At the DFT-LDA level, TaVCN in P-6m2 shows a volume of the conventional unit cell of 45.24 Å³, a number of formula units Z of 1 and a volume per atom of 11.31 Å³.
At the LAK level, cubic K2PdH6 in Fm-3m shows a volume of the conventional unit cell of 536.5 Å³, a number of atoms in the cell of 36 and a volume per atom of 14.90 Å³.
At the SCAN+rVV10 level, monoclinic C3H3IN2O3 in P2_1/m shows a cell volume (Z = 2) of 296.1 Å³ and a volume per atom of 12.34 Å³.
At the r²SCAN level, Hf4Fe3Cu in P4/mmm shows a volume of the unit cell of 127.0 Å³, a number of formula units Z of 1 and a volume per atom of 15.88 Å³.
According to optPBE-vdW, monoclinic ZrTiW4Mo6 in C2/m has a unit cell volume of 394.2 Å³ and a number of formula units Z of 2.
According to r²SCAN, cubic Na2VMnH6 in Fm-3m has a unit cell volume of 412.4 Å³ and a number of formula units Z of 4.
According to GGA-PBE, cubic ordered Sr0.75Ca0.25F2 in Pm-3m has a unit cell volume of 192.3 Å³, a number of atoms in the cell of 12 and a volume per atom of 16.02 Å³.
At the GGA-PBEsol level, trigonal Ga2NP in P3m1 shows a cell volume V (Z = 1) of 62.12 Å³ and a volume per atom of 15.53 Å³.
According to PET-MAD-S 1.6 (machine-learned potential), InGaAl2N4 in I-4 has a unit cell volume (16 atoms) of 188.8 Å³ and a volume per atom of 11.80 Å³.
At the r²SCAN level, beta′-AgZn shows a volume of the unit cell (2 atoms) of 31.02 Å³.
At the r2SCAN+rVV10 level, rhombohedral Ge2SeS in R3m shows a volume of the unit cell (hexagonal axes) of 260.6 Å³ and a number of formula units Z of 3.
According to r²SCAN, Co4Fe3Ni in P-4m2 has a unit cell volume (Z = 1) of 89.44 Å³.
According to MS0, tetragonal ZnPdAu6 in I4/mmm has a cell volume (Z = 2) of 257.6 Å³ and a volume per atom of 16.10 Å³.
At the r²SCAN level, pyrochlore Lu2Zr2O7 in Fd-3m shows a unit-cell volume (Z = 8) of 1124 Å³.
According to r²SCAN, BeI2 in Pna21 has a unit cell volume of 3204 Å³ and a number of formula units Z of 16.
At the WC level, AuAg in Pm-3m shows a unit cell volume of 34.42 Å³ and a number of formula units Z of 1.